Simulation summary

NbFe4Al5 [P4/nmm] by DFT-r2SCAN => unit cell volume 250.6 Å³, number of atoms in the cell 20
Ga5PAsSb3 [R3m] by DFT-r2SCAN => conventional cell volume (hexagonal axes) 775.8 Å³, number of formula units Z 3
LiScO2 [Fd-3m] by DFT-r2SCAN => conventional cell volume 655.4 Å³, number of formula units Z 16, volume per atom 10.24 Å³
Ga2AsSb [Pmm2] by DFT (LDA) => unit cell volume 297.7 Å³, number of formula units Z 3
PbSrZr2O6 [P4/mmm] by MACE-MPA-0 (machine-learned potential) => unit cell volume 148.4 Å³, number of atoms in the cell 10, volume per atom 14.84 Å³
ZrTiO4 [C2/c] by DFT-r2SCAN => volume of the conventional unit cell 254.9 Å³, number of atoms in the cell 24, volume per atom 10.62 Å³
VSiO2 [R-3m] by DFT-r2SCAN => volume of the unit cell (hexagonal axes) 115.4 Å³, number of formula units Z 3, volume per atom 9.613 Å³
BSb [P42/mnm] by DFT-r2SCAN => volume of the conventional unit cell 153.2 Å³, number of atoms in the cell 8, volume per atom 19.15 Å³
KSrWNbO6 [F-43m] by DFT-PBE => volume of the conventional unit cell 518.2 Å³, number of formula units Z 4
NaVO3 [Cc] by DFT-r2SCAN => cell volume V 218.2 Å³, number of formula units Z 4, volume per atom 10.91 Å³
Y3IrO [Cmcm] by DFT-r2SCAN => unit cell volume 406.4 Å³, number of atoms in the cell 20
RbCu4S3 [P4/mmm] by PET-OMat-S (machine-learned potential) => unit-cell volume 146.1 Å³, number of atoms in the cell 8
BaSr2Ti3O9 [P4/mmm] by MACE-MPA-0 (machine-learned potential) => volume of the unit cell (15 atoms) 188.2 Å³
C3H20N4S10 [Fmm2] by PET-OMAD-S+D3(BJ) (machine-learned potential) => cell volume 1885 Å³, number of atoms in the cell 148
Rb2SrCdAs2 [P-4m2] by PET-OMAD-S (machine-learned potential) => unit-cell volume (6 atoms) 194.4 Å³
LiGaO2 [R-3m] by MS2 => cell volume (hexagonal axes, 12 atoms) 128.5 Å³
AlIn5N6 [P31m] by GFN1-xTB (tight binding) => volume of the conventional unit cell (12 atoms) 197.7 Å³
CaAuZn2 [Cmcm] by DFT-PBEsol => cell volume V (Z = 4) 302.9 Å³, volume per atom 18.93 Å³
Ta3Co3Cu4 [P3m1] by EAM (force field) => unit cell volume (Z = 1) 132.5 Å³
NbWRuC3 [Cm] by PET-OMAD-S (machine-learned potential) => volume of the unit cell 124.2 Å³, number of formula units Z 2
EuRhAs [Pnma] by DFT-r2SCAN => conventional cell volume 237.5 Å³, number of formula units Z 4, volume per atom 19.79 Å³
Sr2PdAg3Ga4 [P-4m2] by DFT-r2SCAN => unit cell volume (Z = 1) 213.6 Å³, volume per atom 21.36 Å³
CoNi2AuIn2 [P-4m2] by MACE-MPA-0 (machine-learned potential) (remark: not the ground state) => cell volume V 96.51 Å³, number of formula units Z 1, volume per atom 16.09 Å³
Mo4Ir2PtAg [Pmm2] by SG4 => conventional cell volume (Z = 1) 118.6 Å³, volume per atom 14.82 Å³